Simulation summary

Calculations on AlAsS₃ in C2/m, no. 12 with r²SCAN + SOC yield a VB spin splitting of 0.00 meV, a spin-splitting coefficient αVB of 0.00 eV Å, a conduction-band spin splitting of 0.00 meV and a spin-splitting coefficient αCB of 0.00 eV Å. With r²SCAN + SOC, we obtain for Ba₅P₄ in Pnma, no. 62 a VB spin splitting of 0.00 meV, a spin-splitting coefficient αVB of 0.00 eV Å, a conduction-band spin splitting of 0.00 meV and a spin-splitting coefficient αCB of 0.00 eV Å.